Simulation summary

DFT-r2SCAN predicts that CdCuTiSe4 (I-4) has a cell volume (Z = 2) of 365.5 Å³ and a volume per atom of 26.11 Å³.

DFT-r2SCAN gives VCrSnC (P$\bar{3}$m1) (remark: doubtful) a cell volume V (8 atoms) of 108.6 Å³.

DFT-r2SCAN gives Ga$_3$AlPAs$_3$ (R3m) a cell volume V (hexagonal axes) of 531.5 Å³ and a number of formula units Z of 3.

DFT (LDA) predicts that ScAlO$_3$ (P6$_3$/mmc) has a cell volume V of 107.9 Å³ and a number of formula units Z of 2.

revTPSS predicts that Mg$_2$Al (C2/c) has a volume of the unit cell of 241.7 Å³ and a number of formula units Z of 4.

DFT-PBE gives Pd2NBr (P42) a unit cell volume of 331.4 Å³ and a number of formula units Z of 4.

Stillinger-Weber (force field) gives CdHgTe2 (P-4m2) a volume of the unit cell of 135.4 Å³ and a number of formula units Z of 1.

DFT-r2SCAN gives MgHgSi$_2$As$_4$ (I$\bar{4}$) a cell volume V of 378.7 Å³ and a number of formula units Z of 2.

PET-OMat-S (machine-learned potential) gives Y$_2$In$_3$Ga$_3$As$_8$ (P3m1) a unit cell volume of 455.6 Å³, a number of formula units Z of 1 and a volume per atom of 28.47 Å³.

r2SCAN+U+rVV10 predicts that TiH$_2$Br$_3$ (P6$_3$/mmc) has a conventional cell volume (Z = 2) of 291.6 Å³.

DFT-HSE06 predicts that ThAgAsO (P4/nmm) has a unit cell volume (8 atoms) of 145.8 Å³.

revPBE+D3(BJ) gives CsLiBrCl (P4/nmm) a cell volume V of 252.8 Å³ and a number of formula units Z of 2.

DFT-r2SCAN gives monoclinic BaBiO$_3$ (C2/m) a cell volume V (20 atoms) of 331.4 Å³.

PET-OMat-S (machine-learned potential) gives Rb$_2$MgFeH$_6$ (P$\bar{3}$m1) a cell volume V (10 atoms) of 155.7 Å³.

DFT-r2SCAN gives MgTeF6 (R-3) a cell volume V (hexagonal axes, 24 atoms) of 343.4 Å³.

DFT-r2SCAN gives Ba6Sr2Mg (Cm) a unit-cell volume (Z = 2) of 1024 Å³ and a volume per atom of 56.88 Å³.